DFT results

| crystal | symmetry | theory | absorption cross section per particle volume (C_abs/V) for a small sphere immersed in water, 400 to 700 nm [μm²/μm³] | absorption cross section per particle volume (C_abs/V) for a small sphere immersed in water, 700 to 1350 nm [μm²/μm³] |
|---|---|---|---|---|
| cubic Pd₃S₄Y | Pm-3n | r2SCAN | 14 | 4.6 |
| hexagonal As₄Ru₆Sc | P-6m2 | r2SCAN | 12 | 4.0 |
| orthorhombic GePd₃ | Cmcm | r2SCAN | 22 | 5.2 |
| tetragonal InMn₄Zr₅ | P4/mmm | r2SCAN | 17 | 5.3 |